Computed values

Within r²SCAN, LaTa₂O₅N [P2₁] is found to have a nearest-neighbour Ta–N distance of 1.86 angstrom, a nearest-neighbour Ta–O distance of 1.91 angstrom and a nearest-neighbour La–O distance of 2.41 angstrom. KLiTl₃Lu₃Cd₃ZnMn₂S₁₃ [P3m1] was studied in HSE06, where its calculated smallest valence-to-conduction band separation at the same k-point equals 2.21 eV. Within r²SCAN, Sn2Te3 [Pnma] is found to have a cell volume per atom of 34.2 A^3/atom. La₄SbSe₃ [I4/mmm] was studied in r2SCAN+rVV10, where its shear modulus equals 36.2 GPa, its E-modulus equals 92.6 GPa, its Poisson's ratio σ equals 0.28, its volumetric mass density equals 6.35 g/cm³, its incompressibility K equals 69.8 GPa and its universal anisotropy index A^U equals 2.5. Within r2SCAN+U and HSE06, ZnCrP2O7 [P-1] is found to have a total (electronic + ionic) dielectric constant of 9.0. Within r2SCAN+rVV10, Ra₄PbTe₅ [I4/mmm] is found to have a ΔE_hull of 45 meV/atom, a cohesive energy of the solid of 3.88 eV/atom, a volumetric mass density of 6.51 g/cm³ and a ΔEf with SOC of -1.626 eV/atom. Within HSE06, TlSbO₄ [Cmmm] is found to have a calculated smallest valence-to-conduction band separation at the same k-point of 1.28 eV, a calculated band gap with SOC of 1.21 eV and a calculated spin-orbit-corrected direct band-gap energy of 1.27 eV. Within LDA, Ga₂AlP₂As [I4̄m2] is found to have a polycrystalline transverse sound velocity of 3.451 km/s and a Debye temperature from elastic constants of 415.5 K.